Simulation summary

r2SCAN+rVV10 with HSE06 band edges run on orthorhombic RuB₂(001) contact on tetragonal TeO₂(101) (remark: this method failed a lab check: a barrier's change between two metals on one substrate) finished: n-type Schottky barrier = 2.04 eV, p-type Schottky barrier = 2.09 eV
HSE12s run on CaPdF₆ in No. 225 finished: calculated band-gap energy = 5.20 eV
rVV10 run on Zr2S3Se in Fmm2, at 16 GPa finished: DOS near EF (about ±0.2 eV) = 0.437 states/eV per atom
DFT-r2SCAN run on Y3RhPt2 in Cmmm finished: PDOS(EF) of yttrium 4d orbitals per eV per atom of Y = 0.43, PDOS(EF) of rhodium 4d orbitals per eV per atom of Rh = 0.39, PDOS(EF) of platinum 5d orbitals per eV per atom of Pt = 0.21
r2SCAN+rVV10+SOC run on cubic zirconium(IV) nitride, magnesium atom occupying a zirconium lattice site (Mg_Zr), 1 in 12 (remark: doubtful) finished: substitution energy = 4.74 eV
PET-MAD-S 1.6 (machine-learned potential) run on Y₂In₂S in No. 166, +2% biaxial strain in the (0001) plane finished: E(ε) − E(0) = 5.589 meV/atom, mean in-plane normal stress in the tension-positive convention = 1.622 GPa
r2SCAN+rVV10 run on SnH₃SBr₃ in No. 26 finished: mean Bader basin volume V_Bader of Sn = 23.1 Å3, mean Bader basin volume V_Bader of H = 5.1 Å3, mean Bader basin volume V_Bader of S = 25.9 Å3, mean Bader basin volume V_Bader of Br = 39.4 Å3
r2SCAN+rVV10 run on C₁₄H₂₀N₂NaO₂P in No. 9 finished: electron occupation of the 2p subshell per carbon atom = 2.9, mean energy of the filled carbon 2p states measured from the valence band edge = -4.89 eV, electron occupation of the 3p subshell per phosphorus atom = 2.5, mean energy of the filled phosphorus 3p states measured from the valence band edge = -2.15 eV, electron occupation of the 2p subshell per oxygen atom = 4.4, mean energy of the filled oxygen 2p states measured from the valence band edge = -3.87 eV
DFT-r2SCAN run on Nb₃S₄ in No. 176, at 300 K finished: wavenumber below which vibrational modes carry 50% of the heat current = 79 cm^-1, wavenumber below which vibrational modes carry 90% of the heat current = 142 cm^-1
DFT (LDA) run on PbMg2Se2Te in Immm, +2.25% uniaxial strain along [001] finished: calculated band-gap energy = 0.40 eV
r2SCAN+U run on Li₆VCl₈ in No. 225 finished: vibrational free energy at 50 K = 36 meV/atom, vibrational free energy at 100 K = 33 meV/atom, vibrational free energy at 200 K = 18 meV/atom, vibrational free energy at 298 K = -8 meV/atom, vibrational free energy at 600 K = -130 meV/atom, vibrational free energy at 1000 K = -350 meV/atom
DFT-r2SCAN run on RuIrZnSn in No. 216 finished: 450 nm reflectance = 42 %, 550 nm reflectance = 48 %, 633 nm reflectance = 44 %, 650 nm reflectance = 43 %
r2SCAN+rVV10 with HSE06 band edges run on cubic CaO(100) covered by hexagonal SrIn₂P₂(0001) finished: barrier height for holes going from the film to the substrate = 3.27 eV, barrier height for electrons going from the substrate to the film = -1.04 eV
DFT-r2SCAN run on Sr₃Pt₃Si in No. 12 finished: silicon electric field gradient (Vzz) = 2.51 ×10²¹ V/m², ηQ(Si) = 0.63
r2SCAN+U run on SrCo₂(PO₄)₂ in No. 2, at 300 K finished: cubic-to-harmonic force ratio in percent at classical thermal displacements = 14, percentage of the inverse lifetime of heat-carrying phonons due to four-phonon collisions = 19, tunnelling contribution as a percentage of thermal conductivity = 15
DFT-r2SCAN run on MgIn₂SeS₂Te in No. 1 finished: calculated minimum direct band gap = 1.804 eV